PbGeBi2 (R3m) by rev-vdW-DF2 => volume of the unit cell (hexagonal axes, Z = 3) 412.6 Å³, volume per atom 34.38 Å³
GaAl3Te6 (P1) by r2SCAN => cell volume 324.7 Å³, number of formula units Z 1
HfPt5In2 (I4/mmm) by r2SCAN => unit-cell volume (16 atoms) 268.3 Å³
Ba2LaAg6 (P6/mmm) by PBEsol => volume of the conventional unit cell (9 atoms) 237.3 Å³, volume per atom 26.36 Å³
CsScMoWO8 (P3m1) by PBE => unit cell volume (12 atoms) 253.0 Å³, volume per atom 21.09 Å³
Ag2PdGeO4 (I-4m2) by AM05 => conventional cell volume 193.4 Å³, number of formula units Z 2, volume per atom 12.09 Å³
GeHfO4 (Cmmm) by PBE => volume of the conventional unit cell 135.2 Å³, number of formula units Z 2
BiO2 (C2/c) by r2SCAN => volume of the unit cell 343.0 Å³, number of atoms in the cell 24, volume per atom 14.29 Å³
CaCu2Ge (P63/mmc) by PBEsol => conventional cell volume 144.0 Å³, number of atoms in the cell 8
Ru3Pt5 (P4/mmm) by PBEsol => unit-cell volume (8 atoms) 114.9 Å³
BeCd5S4Te2 (P3m1) by HSE06 => unit cell volume 318.0 Å³, number of formula units Z 1
chalcopyrite MgGeP2 by PET-OMat-S (machine-learned potential) => cell volume 361.2 Å³, number of formula units Z 4
Pb2In2S3Po2 (P-3m1) by r2SCAN+rVV10 => unit-cell volume 255.1 Å³, number of formula units Z 1, volume per atom 28.34 Å³
ordered PbSnSe1.8S0.2 (Pmc21) by vdW-DF3-opt2 => conventional cell volume (40 atoms) 1107 Å³, volume per atom 27.67 Å³
Al (Fm-3m) by vdW-DF-cx => unit cell volume (4 atoms) 65.40 Å³
Li5NBr2 (Immm) by B1WC => unit cell volume 268.2 Å³, number of atoms in the cell 16
CaRh2GeP (I4mm) by r2SCAN => volume of the conventional unit cell (Z = 2) 167.8 Å³
B2 RbCl by r2SCAN+rVV10 => cell volume V 58.74 Å³, number of atoms in the cell 2
CrSn2NbO6 (R3) by r2SCAN+rVV10 => conventional cell volume (hexagonal axes) 463.5 Å³, number of atoms in the cell 30, volume per atom 15.45 Å³
Pt3P4 (P1) by r2SCAN+rVV10 => unit cell volume (77 atoms) 1214 Å³
AgIn5S4Se4 (P-42m) by PBEsol => unit cell volume (Z = 1) 369.9 Å³
TaNbNi8Al2 (P-4m2) by PBEsol => volume of the conventional unit cell 144.6 Å³, number of formula units Z 1
In2GaAlSb4 (Pm) by HSE06 => volume of the conventional unit cell 256.3 Å³, number of formula units Z 1, volume per atom 32.04 Å³
Ag6TeO6 (R-3) by PBEsol => unit cell volume (hexagonal axes) 547.8 Å³, number of atoms in the cell 39